First-principles data

Crystal	Symmetry	System	Functional	Electron conductivity effective mass (HSE06) [m_e]
6R-PbI2	#166	carriers: electrons	a thermal average over PBEsol's bands (fitted to HSE06's, with spin-orbit coupling)	0.447
NaNbSe2	#194	carriers: electrons	a thermal average over PBEsol's bands (fitted to HSE06's)	0.577